Calculated properties

Calculations on the (0001) surface of NiPdF6 (space group R-3) (ending in half a plane of Ni over 3 F) with r²SCAN+U yield an occupied surface-state energy referenced to the valence band top of 1.12 eV and a direction-averaged surface stress (tensile positive) of -1.5 N/m.

Calculations on the (110) face of CaReO<sub>4</sub>Cl·2H<sub>2</sub>O (space group Cmcm, #63) (O-terminated, with Cl beneath) with r2SCAN yield an occupied surface-state energy referenced to the valence band top of 0.67 eV and a direction-averaged surface stress (tensile positive) of 0.5 N/m.